r2SCAN meta-GGA run on BaAl2Ga2O7 (P63/m), at 3 GPa finished: directionally averaged hole effective mass (harmonic mean) = 2.226 m0
r2SCAN+rVV10 run on C₂₆H₁₀N₄Se₄ (P-1, #2), on the lattice of C26H10N4S4 (remark: doubtful) finished: directionally averaged hole effective mass (harmonic mean) = 1.501 m0
DFT (PBEsol) run on ZnSe (P42/mnm) finished: directionally averaged hole effective mass (harmonic mean) = 0.286 m0 [experiment: ZnSe (zincblende, F-43m): hole mass 0.6 m_e (300 K)]
MS1 run on C₂H₆Mg (P2₁/c, #14) finished: directionally averaged hole effective mass (harmonic mean) = 2.732 m0
PBEsol+SOC run on HLiO₃Sc₂ (Immm, #71) finished: directionally averaged hole effective mass (harmonic mean) = 0.681 m0
TASK run on AlO₈V₂Y (I-4, #82) (remark: doubtful) finished: directionally averaged hole effective mass (harmonic mean) = 1.839 m0
DFT-LDA run on CdInPSe (R3m, #160) finished: directionally averaged hole effective mass (harmonic mean) = 0.091 m0
LAK run on MoW3Te8 (Imm2) (remark: doubtful) finished: directionally averaged hole effective mass (harmonic mean) = 0.491 m0
DFT-LDA run on BaCaO₆ScTa (F-43m, #216) (remark: doubtful) finished: directionally averaged hole effective mass (harmonic mean) = 1.260 m0
rVV10 run on CdI2-type O₂Pt finished: directionally averaged hole effective mass (harmonic mean) = 2.277 m0
r2SCAN meta-GGA run on ordered Ba₀.₂₅Sr₀.₂₅Ca₀.₅Te₂ (P422, #89) finished: directionally averaged hole effective mass (harmonic mean) = 0.348 m0, energy of mixing ΔE_mix (reference states: BaCaTe₄ and SrCaTe₄, both in space group P4/nbm) = 2.434 meV per atom
WC run on BiBr₆KNa₂ (R3, #146) finished: directionally averaged hole effective mass (harmonic mean) = 3.230 m0